Calculated properties

| Compound | Symmetry | System | Method | Tensile surface stress averaged over directions [N/m] |
|---|---|---|---|---|
| Ba1 Ca1 Si1(001) surface | Pnma | Ba termination above Si | DFT-r2SCAN | 0.7 |